Q: What does hybrid DFT (HSE06) give for AlAgSe2O8 (space group C2/m)?
A: The volume of the conventional unit cell is 331.8 Å³ and the number of atoms in the cell is 24.

Task: estimate the DFT (PBEsol) result for Ba4SiGeTe8 (space group Pm).
Answer: unit cell volume 507.0 Å³ and number of formula units Z 1

Q: What does optPBE-vdW give for Al2Cu2Ca2Ba (space group R-3m)?
A: The volume of the unit cell (hexagonal axes) is 580.1 Å³ and the number of atoms in the cell is 21.

Q: What does DFT (r2SCAN) give for Sn2Ge4Se2TeS3 (space group Cm) (remark: doubtful: it relaxed to a cell whose proportions differ from the given one's by over 8%)?
A: The conventional cell volume (24 atoms) is 597.7 Å³ and the volume per atom is 24.91 Å³.

Task: estimate the SevenNet-l3i5 (machine-learned potential) result for Sr2SeTe (space group R-3m).
Answer: unit cell volume (hexagonal axes) 415.0 Å³ and number of formula units Z 3

Task: estimate the DFT (r2SCAN) result for BaLa2S4 (space group Cmcm).
Answer: unit cell volume 826.0 Å³, number of formula units Z 4 and volume per atom 29.50 Å³

Q: What does DFT (PBE) give for Ge2BiSb3Te8 (space group R3m)?
A: The unit cell volume (hexagonal axes) is 1306 Å³ and the number of atoms in the cell is 42.

Task: estimate the vdW-DF-cx result for HfPbN2 (space group P4/nmm).
Answer: conventional cell volume (8 atoms) 128.8 Å³

Task: estimate the DFT (r2SCAN) result for CoFeHf2 (space group P4/mmm).
Answer: cell volume 62.72 Å³ and number of formula units Z 1

Q: What does optB88-vdW give for NbTi7C4 (space group R3m)?
A: The conventional cell volume (hexagonal axes) is 483.3 Å³ and the number of atoms in the cell is 36.

Task: estimate the DFT (r2SCAN) result for Sr3Mg3Ag2 (space group Pnma).
Answer: unit cell volume 984.6 Å³ and number of formula units Z 4

Task: estimate the DFT (r2SCAN) result for YNi4In (space group Cmmm).
Answer: volume of the conventional unit cell (Z = 2) 180.0 Å³

Task: estimate the DFT (r2SCAN) result for NbTiSi (space group I4mm).
Answer: unit cell volume 95.17 Å³ and number of atoms in the cell 6

Q: What does DFT (r2SCAN) give for CaNiZnSi2 (space group I-4m2)?
A: The cell volume V is 161.4 Å³ and the number of formula units Z is 2.

Q: What does PET-OMAD-S (machine-learned potential) give for BiLa3S2 (space group P-3m1)?
A: The conventional cell volume is 167.8 Å³ and the number of formula units Z is 1.

Q: What does r2SCAN+rVV10 give for CoNi2Cu (space group R-3m)?
A: The volume of the unit cell (hexagonal axes) is 127.9 Å³ and the number of atoms in the cell is 12.

Task: estimate the DFT (r2SCAN) result for EuP5O14 (space group P2_1/c).
Answer: unit cell volume 1018 Å³ and number of atoms in the cell 80

Task: estimate the DFT (PBEsol) result for TiCuLa3Se7 (space group P6_3).
Answer: unit cell volume 595.2 Å³ and number of atoms in the cell 24

Task: estimate the EAM (force field) result for NiPd5 (space group P4/mmm).
Answer: unit cell volume 85.32 Å³ and number of atoms in the cell 6

Q: What does DFT-LDA give for half-Heusler SnCuMg?
A: The cell volume is 224.5 Å³ and the number of formula units Z is 4.

Task: estimate the optB86b-vdW result for Ag3Zr (space group P6_3/mmc).
Answer: cell volume (Z = 2) 147.5 Å³ and volume per atom 18.43 Å³

Q: What does r2SCAN+D4 give for CdCa (space group Pnma)?
A: The cell volume V is 235.4 Å³, the number of formula units Z is 4 and the volume per atom is 29.42 Å³.

Q: What does DFT (r2SCAN) give for Mg2SbN3 (space group C2/c)?
A: The conventional cell volume (24 atoms) is 303.8 Å³.

Task: estimate the SevenNet-0 (machine-learned potential) result for CaEu4Ba (space group P4/mmm).
Answer: volume of the conventional unit cell 281.7 Å³ and number of formula units Z 1

Q: What does optB86b-vdW give for PdMn (space group P4/mmm)?
A: The unit cell volume (Z = 1) is 28.49 Å³.

Task: estimate the hybrid DFT (HSE06) result for BaCdO2 (space group P3121).
Answer: cell volume (Z = 3) 235.0 Å³

Task: estimate the DFT (PBEsol) result for Al2B2N3As (space group Cm).
Answer: cell volume V 197.5 Å³ and number of atoms in the cell 16

Task: estimate the DFT (r2SCAN) result for Zn16CrZr2 (space group R3m).
Answer: volume of the unit cell (hexagonal axes, 57 atoms) 845.3 Å³

Q: What does DFT (PBEsol) give for WMo2Nb3B6 (space group C2)?
A: The unit-cell volume is 256.1 Å³ and the number of atoms in the cell is 24.

Task: estimate the MACE-MPA-0 (machine-learned potential) result for ZrTiO4 (space group P-4m2).
Answer: conventional cell volume 66.38 Å³ and number of atoms in the cell 6

Task: estimate the PBEsol+D3 result for BaRb2SiSe4 (space group I-42m).
Answer: volume of the conventional unit cell 536.5 Å³ and number of formula units Z 2

Q: What does DFT (r2SCAN) give for Ba2ZnGa7 (space group P-4m2)?
A: The conventional cell volume (10 atoms) is 221.5 Å³.